Simulation summary

Compound  Space group  Method  First-step mass gain due to Cu uptake [%]
NbNiB3  Cmcm  r²SCAN  103.6